Calculated properties

C$_{12}$H$_{12}$BrNO$_{5}$ (P2$_{1}$) | r2SCAN+rVV10 | average C Bader charge 0.23 e | average H Bader charge 0.12 e | average O Bader charge -0.90 e | average N Bader charge 0.36 e | average Br Bader charge -0.04 e
Y$_{2}$Ag$_{3}$Al$_{5}$ (Ibam) | r²SCAN | average Y Bader charge 1.67 e | average Ag Bader charge -2.16 e | average Al Bader charge 0.63 e
V$_{12}$IrAl$_{3}$ (Pmmm) | r²SCAN | average V Bader charge 0.30 e | average Ir Bader charge -2.42 e | average Al Bader charge -0.39 e
Rb$_{5}$NbS$_{4}$F$_{2}$ (Amm2) | r2SCAN+rVV10 | average Rb Bader charge 0.85 e | average Nb Bader charge 1.96 e | average S Bader charge -1.11 e | average F Bader charge -0.88 e
BaSr$_{2}$As$_{4}$ (Fdd2) | r2SCAN+rVV10 | average Ba Bader charge 1.30 e | average Sr Bader charge 1.42 e | average As Bader charge -1.04 e
KLi$_{2}$CeBr$_{6}$ (R3) | r2SCAN+U | average K Bader charge 0.86 e | average Li Bader charge 0.92 e | average Ce Bader charge 2.01 e | average Br Bader charge -0.78 e
ordered Ba$_{0.8}$Ca$_{0.2}$Po (R$\bar{3}$m) | r2SCAN+rVV10 | average Ba Bader charge 1.37 e | average Ca Bader charge 1.47 e | average Po Bader charge -1.39 e
cubic Laves phase NdPt$_{2}$ | r²SCAN | average Nd Bader charge 1.59 e | average Pt Bader charge -0.80 e
Ca$_{2}$Fe$_{2}$CP$_{2}$ (C2/m) | r²SCAN | average Ca Bader charge 1.42 e | average Fe Bader charge 0.43 e | average C Bader charge -1.32 e | average P Bader charge -1.19 e
KU$_{2}$(PO$_{4}$)$_{3}$ (R$\bar{3}$c) | r2SCAN+U | average K Bader charge 0.91 e | average U Bader charge 2.80 e | average P Bader charge 3.90 e | average O Bader charge -1.52 e
C$_{16}$H$_{18}$ClN$_{3}$O (P$\bar{1}$) | r2SCAN+rVV10 | average C Bader charge 0.20 e | average H Bader charge 0.08 e | average O Bader charge -1.25 e | average N Bader charge -1.01 e | average Cl Bader charge -0.29 e
Li$_{6}$BeO$_{4}$ (P6$_{3}$mc) | r²SCAN | average Li Bader charge 0.88 e | average Be Bader charge 1.74 e | average O Bader charge -1.75 e
KCdCrF6 (P-31c) | r2SCAN+U | average K Bader charge 0.92 e | average Cd Bader charge 1.51 e | average Cr Bader charge 2.05 e | average F Bader charge -0.75 e
Ti$_{3}$V$_{2}$Ga$_{6}$ (Pmmn) | r²SCAN | average Ti Bader charge 1.21 e | average V Bader charge 0.55 e | average Ga Bader charge -0.79 e
LiHF2 (R-3m) | r²SCAN | average Li Bader charge 0.92 e | average H Bader charge 0.74 e | average F Bader charge -0.83 e
NaSr$_{4}$B$_{3}$N$_{6}$ (Im$\bar{3}$m) | r²SCAN | average Na Bader charge 0.85 e | average Sr Bader charge 1.55 e | average B Bader charge 2.09 e | average N Bader charge -2.22 e
YSc$_{3}$O$_{6}$ (P2$_{1}$/m) | r²SCAN | average Y Bader charge 2.19 e | average Sc Bader charge 2.08 e | average O Bader charge -1.41 e
TlPTeO$_{5}$ (P$\bar{1}$) | r²SCAN | average Tl Bader charge 0.84 e | average P Bader charge 3.86 e | average Te Bader charge 2.49 e | average O Bader charge -1.44 e
Tl$_{2}$AgHg$_{2}$Br$_{8}$ (C2/m) | r2SCAN+rVV10 | average Tl Bader charge 0.72 e | average Ag Bader charge 0.61 e | average Hg Bader charge 0.71 e | average Br Bader charge -0.43 e
Hf$_{3}$Ni$_{7}$P$_{4}$ (C2/m) | r²SCAN | average Hf Bader charge 1.78 e | average Ni Bader charge -0.18 e | average P Bader charge -1.02 e
ordered ZrSe$_{0.5}$S$_{1.5}$ (C2/m) | r2SCAN+rVV10 | average Zr Bader charge 2.15 e | average Se Bader charge -0.99 e | average S Bader charge -1.11 e
Y2Rh4GaSi3 (P-4m2) | r²SCAN | average Y Bader charge 1.80 e | average Rh Bader charge -1.30 e | average Ga Bader charge 0.30 e | average Si Bader charge 0.43 e
La$_{2}$NiRh$_{4}$Ge$_{3}$ (P$\bar{4}$m2) | r²SCAN | average La Bader charge 1.60 e | average Ni Bader charge -0.07 e | average Rh Bader charge -0.78 e | average Ge Bader charge -0.01 e
Sr$_{2}$Mg$_{3}$InSn$_{4}$ (P$\bar{4}$m2) | r²SCAN | average Sr Bader charge 1.41 e | average Mg Bader charge 1.46 e | average In Bader charge -0.07 e | average Sn Bader charge -1.78 e